Formula  Symmetry  Case  Theory  min. optical phonon freq. at Γ (imag. as negative) [cm⁻¹]
cubic ZrCu₂Ga  Fm3̄m  -2.25% uniaxial strain along [111]  DFT-PBEsol  138.6
cubic Pd₃In  Pm3̄m  +2% uniaxial strain along [001]  PET-OMAD-S (machine-learned potential)  113.9